First-principles data

mBEEF gives Cd3 Ga3 S2 Sb3 Se1 (Cm, no. 8) (remark: doubtful: it includes the strain energy of another functional's geometry) a ΔH_mix relative to CdGaSbSe (R3m) and CdGaSbS (R3m) of 0.499 meV/atom.